DFT results

We ran r²SCAN on LaYNiMnO$_6$ (P2$_1$) (remark: the magnetic order is undecided) and found that its total spin moment per formula unit is 5.0 μB.

We ran rev-vdW-DF2 on ε-FeSi (P2$_1$3) and found that its total spin moment per formula unit is 0.00 μB.

We ran r2SCAN+U on GeW$_2$O$_6$ (P4$_2$/mnm) and found that its total spin moment per formula unit is 0.00 μB.

We ran v2-sregTM on Hf$_3$Mn$_4$Al (R$\bar{3}$m) (remark: another spin order may be lower) and found that its total spin moment per formula unit is 4.95 μB.

We ran HSE on LaZnPO (P4/nmm) and found that its total spin moment per formula unit is 0.00 μB.

When Mn3Te8 (R-3) is calculated with r2SCAN+rVV10, the total spin moment per formula unit is 13.00 μB.

We ran GGA-PBEsol on Ba2MnIn2O6 (R-3m) (remark: another spin order may be lower) and found that its total spin moment per formula unit is 3.00 μB.

When BiSeI (P321) is calculated with rev-vdW-DF2, the total spin moment per formula unit is 0.00 μB.

When Chevrel-phase SrMo$_6$S$_8$ is calculated with r²SCAN, the total spin moment per formula unit is 1.76 μB.

When Pm2O3 (P-3m1) is calculated with r²SCAN (remark: 4f moments left out), the total spin moment per formula unit is 0.00 μB.

We ran GGA-PBE on Y2Co12As7 (P-6) and found that its total spin moment per formula unit is 5.80 μB.

We ran r²SCAN on YCo2Sb2 (P4/nmm) and found that its total spin moment per formula unit is 0.79 μB.

When GaRuO$_4$ (P2$_1$/c) is calculated with r2SCAN+rVV10, the total spin moment per formula unit is 0.00 μB.

When CsCaAs (P6$_3$/mmc) is calculated with r2SCAN+rVV10, the total spin moment per formula unit is 0.00 μB.

We ran r²SCAN on ZnSn$_2$Cl$_6$ (P$\bar{1}$) and found that its total spin moment per formula unit is 0.00 μB.

We ran r²SCAN on BaRuGe (Cmcm) and found that its total spin moment per formula unit is 0.00 μB.